DFT results

crystal, symmetry, method, result
HfTa₂CN₂, "I4mm, tetragonal", optB88-vdW, volume of the conventional unit cell (Z = 2) 135.9 Å³
RuAl, "P2/m, monoclinic", HSE06 hybrid DFT, volume of the conventional unit cell 26.25 Å³; number of atoms in the cell 2; volume per atom 13.13 Å³
In₂Al₃PAs₄, "Imm2, orthorhombic", PET-OMAD-S+D3(BJ) (machine-learned potential), cell volume 472.7 Å³; number of formula units Z 2
TlGeI₃, "R3̄, rhombohedral", PET-OMat-S (machine-learned potential), unit cell volume (hexagonal axes) 1332 Å³; number of atoms in the cell 30; volume per atom 44.38 Å³
Ca2Mg4Zn, R-3m, DFT (PBEsol), "unit-cell volume (hexagonal axes, Z = 3) 520.5 Å³"
Sb₂Te₃, "Pnma, orthorhombic", PET-OMat-S+D3(BJ) (machine-learned potential), unit cell volume (Z = 4) 636.0 Å³; volume per atom 31.80 Å³
In₂GaAlP₄, "Cm, monoclinic", PBE+D3, volume of the conventional unit cell 375.0 Å³; number of atoms in the cell 16
ZnSnO₃, "Ibam, orthorhombic", DFT (PBE), conventional cell volume 713.5 Å³; number of atoms in the cell 40